compound & symmetry & case & theory & δIS (Sn, rel. to CaSnO3 or SnO2) [mm/s] & ΔEQ(Sn) [mm/s] & principal EFG component Vzz at the Sn site [×10²¹ V/m²] & EFG asymmetry (Sn) \\
\hline
CsKZnSn & P21/m & Mössbauer hyperfine parameters of 119Sn & DFT-r2SCAN & 1.97 & 0.19 & -2.24 & 0.35 \\
Hf2Pt2Sn & P4/mbm & 119Sn Mössbauer spectrum & DFT-r2SCAN & 1.61 & -0.29 & 3.46 & 0.00 \\
PbSnV2O8 & C2/m & Mössbauer hyperfine parameters of 119Sn & DFT-r2SCAN & 0.01 & -0.19 & 2.01 & 0.86 \\
ScPt6Sn & P4/mmm & Mössbauer hyperfine parameters of 119Sn & DFT-r2SCAN & 1.47 & -0.13 & 1.55 & 0.00 \\
Ba2RhSn6 & P-3m1 & Mössbauer hyperfine parameters of 119Sn & DFT-r2SCAN & 2.29 & 1.11 & -13.4 & 0.07 \\
SnP4 & P21/c & Mössbauer hyperfine parameters of 119Sn & DFT-r2SCAN & 3.46 & -0.80 & 9.10 & 0.58 \\